DFT results

* Y$_2$CoNi$_3$Si$_4$ (P-4m2, tetragonal), +1% biaxial strain in the (100) plane: PET-OMat-S (machine-learned potential) average volume per atom 15 Å³ per atom
* (N$_2$H$_5$)(H$_2$PO$_4$) (P2$_1$2$_1$2$_1$, orthorhombic): r²SCAN+rVV10 effective mass of holes in the b direction 7.9 m0, hole effective mass along the a axis 13 m0, hole mass parallel to the c-axis 34 m0
* Ag$_2$TeI$_4$ (I4/m, tetragonal), +1.6% biaxial strain in the (100) plane, other dimensions held: HSE06 (remark: without LO-TO splitting) highest optical phonon frequency at Γ 130 cm^-1
* Al$_2$B$_4$N$_3$As$_3$ (Amm2, orthorhombic), on the lattice of Ga2B4N3As3: HSE06+D3(BJ) calculated smallest valence-to-conduction band gap at the same k-point 1.442 eV, hole eff. mass (directional harmonic avg.) 0.463 m0
* perovskite Sc$_3$AlN: r2SCAN 3d orbital population per Sc atom (occupied states) 1.8, occupied Sc 3d band center relative to the Fermi level -2.31 eV, 3p orbital population per Al atom (occupied states) 2.8, occupied Al 3p band center relative to the Fermi level -1.96 eV, 2p orbital population per N atom (occupied states) 4.2, occupied N 2p band center relative to the Fermi level -4.51 eV
* C$_{17}$H$_{13}$NO$_3$ (P-1, triclinic): r²SCAN+rVV10 shifted to the HSE06 gap index of refraction at 589 nm for light polarized 48° from the c-axis 1.55, real part of the refractive index at 589 nm with the electric field 35° off the a axis 2.07, refractive index n for 589 nm light polarised in a different direction, also at 48° to [001] 3.19
* In$_3$Ga$_3$S$_2$Se$_4$ (P3m1, trigonal), $\mathrm{V_{S}}$ (q = 0) center (site 1 of 2), 36-atom cell: HISS calculated largest energy gap near the Fermi level 1.334 eV, calculated E$_{gap}$ (HOMO-LUMO) 1.334 eV
* amorphous Si65Al30Ca5 oxynitride with 52% N: r²SCAN+rVV10 (remark: a learned potential made the glass; this method failed its lab check; its conductivities tend to be low) k$_{AF}$ (T = 300 K) 1.22 W/mK, thermal diffusivity α at room temperature 0.581 mm²/s
* C$_{14}$H$_{16}$CoN$_6$O$_4$S$_2$ (P-1, triclinic): r²SCAN+rVV10 opposite-spin valence band edge below the VBM 0.42 eV, opposite-spin conduction band edge above the CBM 0.51 eV
* AgBC$_4$N$_4$ (P-43m, cubic), +1.6% biaxial strain in the (001) plane, other dimensions held: HSE12 calculated VBM–CBM gap 6.7 eV
* ZnNi9O10 (P-1): r²SCAN+U hull distance 13 meV per atom, mass density 6.80 g cm⁻³
* Sr8Bi4OF2 (I4/mmm): r²SCAN shifted to the HSE06 gap+SOC calculated absorption threshold measured from the band-gap energy 0.19 eV, lowest photon energy with direct absorption coefficient α$_{dir}$ ≥ 10 μm⁻¹ 2.01 eV, direct absorption coefficient at 589 nm 12 per μm, photovoltaic efficiency limit of a 0.5 μm film from direct optical transitions 25.5 %